When Co3Al4 in R-3m is calculated with DFT (r2SCAN), the small-sphere absorption in water over the 400–700 nm range is 14 μm²/μm³ and the small-sphere absorption in water over the 700–1350 nm range is 7.8 μm²/μm³.
We ran r2SCAN+rVV10 on hexagonal Nb2GaC(0001) deposited on hexagonal Hf(0001) and found that its work of interfacial separation is 4.65 J m⁻², its minimum atom–atom distance between film and substrate is 3.08 Å and its contact potential difference Φ(Nb2GaC) − Φ(Hf) is 0.12 eV.
We ran r2SCAN+rVV10 with HSE06 band edges on Pnma PbCl2(001) on P6322 BaAl2O4(0001) and found that its valence band discontinuity ΔE_v (positive if higher in PbCl2) is -0.01 eV.
We ran DFT (r2SCAN) on Mg3AuZn2 in #123 and found that its absorptive part of the interband relative permittivity at 3 eV is 6.0 and its absorptive part of the interband relative permittivity at 5 eV is 2.0.
We ran linear response in r2SCAN on Y2Sc2O in #123 and found that its electron-phonon coupling constant is 0.55.
When RuSe2 in #194 is calculated with DFT (r2SCAN) (remark: doubtful: it includes the strain energy of another functional's geometry), the E − E_pyrite is 347.7 meV per atom.
We ran DFT (r2SCAN) on the (110) surface plane of Cs3AlGe2O7 in #15 (outermost layer a half layer of Cs4O2, subsurface Ge) and found that its occupied surface-state energy referenced to the valence band top is 0.24 eV and its half the trace of the surface stress tensor (tensile positive) is 0.3 N/m.
We ran DFT (r2SCAN) on Li2PrCoH8 in #164 (remark: 4f levels left out) and found that its energy above the hull (EAH) is 0.0 meV per atom and its crystal density is 3.67 g cm⁻³.
When Fe(110) on CaWO4(001) (scheelite structure) is calculated with r2SCAN+rVV10 with HSE06 band edges, the n-type Schottky barrier is 1.25 eV.
We ran DFT (r2SCAN) on Sr2HgO2Br2 in #12 and found that its Hg 5d electron count per atom (filled states) is 9.7, its centre of gravity of the occupied Hg 5d states with respect to the top of the valence band is -5.30 eV, its O 2p electron count per atom (filled states) is 5.3, its centre of gravity of the occupied O 2p states with respect to the top of the valence band is -1.14 eV, its Br 4p electron count per atom (filled states) is 5.7 and its centre of gravity of the occupied Br 4p states with respect to the top of the valence band is -1.37 eV.
When TiGaSi in Cmcm is calculated with DFT (PBEsol), the bulk elastic modulus is 129 GPa.
We ran r2SCAN+rVV10 on a self-localized hole in TlLaGeSe4 in #61 (remark: no self-trapped carrier was found) and found that its self-trapping energy is 0.00 eV.